Calculated properties

cubic FePtP6 [Pn-3], (100) facet, NM calculation by r2SCAN => surface energy per unit area 1.4 J/m^2